Compound; Space group; Theory; Remark; Result
In2Ga3O7; P63/mmc; r2SCAN meta-GGA; -; "cell volume 288.2 Å³; number of formula units Z 2"
HfN3Zr2; I4/mmm, #139; PET-OMAD-S (machine-learned potential); -; "unit cell volume (Z = 2) 139.7 Å³; volume per atom 11.64 Å³"
rhombohedral antimony triselenide; -; DFT-LDA; -; "unit cell volume (hexagonal axes) 380.2 Å³; number of formula units Z 3"
hafnium titanate; I-4m2, #119; DFT-LDA; -; "volume of the conventional unit cell 148.0 Å³; number of atoms in the cell 12"
CsCl-type ammonium fluoride; -; r²SCAN+rVV10; -; "conventional cell volume 34.02 Å³; number of formula units Z 1; volume per atom 5.670 Å³"
Mn2O7Ta2; Fd-3m, #227; DFT (PBE); not the ground state; unit cell volume (Z = 8) 1106 Å³
LiCrSi2O6; C2/c; r²SCAN+U; -; "cell volume V 408.4 Å³; number of formula units Z 4; volume per atom 10.21 Å³"
InGaSeTe; P3m1; vdW-DF3-opt1; -; "unit-cell volume (8 atoms) 237.5 Å³; volume per atom 29.69 Å³"
Li5PS; P4/mmm, #123; MS2; -; cell volume (Z = 1) 97.96 Å³
Al3CoLu3Si2; P-62m, #189; DFT (PBE); -; unit cell volume (Z = 1) 160.5 Å³
NbMoSSe3; P3m1; rVV10; -; unit cell volume (6 atoms) 128.2 Å³
LuPb2; I4/mmm, #139; PET-OMat-S (machine-learned potential); -; "unit cell volume 172.1 Å³; number of formula units Z 2"
Fe3MnNi6; P2_1/m, #11; r2SCAN meta-GGA; -; volume of the conventional unit cell (Z = 2) 224.5 Å³
Co3GaGe2; P6/mmm, #191; r2SCAN meta-GGA; -; unit cell volume (Z = 1) 82.38 Å³
Au2MgSn; Fm-3m, #225; HSE06 hybrid DFT; -; volume of the conventional unit cell (16 atoms) 312.3 Å³
TaTiSi; P4/nmm; mBEEF; -; "unit cell volume 97.22 Å³; number of atoms in the cell 6"
NaYMnWO6; P-1; r2SCAN meta-GGA; -; "cell volume V 234.6 Å³; number of atoms in the cell 20; volume per atom 11.73 Å³"
Al3CW8; P422, #89; PET-OMat-S (machine-learned potential); -; "cell volume V 175.3 Å³; number of formula units Z 1"
1T-vanadium diselenide; -; DFT (PBE); -; unit cell volume (3 atoms) 68.22 Å³
Cd4S3Se; Pm; PET-OMat-S (machine-learned potential); -; "unit cell volume 216.5 Å³; number of formula units Z 1; volume per atom 27.07 Å³"
BaLa2O4; P1, #1; HSEsol; -; "cell volume 1117 Å³; number of formula units Z 8"
Au2Sc3Zn4; C2/m, #12; HSE06 hybrid DFT; -; unit cell volume (Z = 2) 322.4 Å³
B15Na; Imma, #74; optB88-vdW; -; "unit cell volume 507.5 Å³; number of atoms in the cell 64; volume per atom 7.930 Å³"
Mg2ZrTiO6; R3; SevenNet-0 (machine-learned potential); -; "volume of the conventional unit cell (hexagonal axes, 30 atoms) 336.0 Å³; volume per atom 11.20 Å³"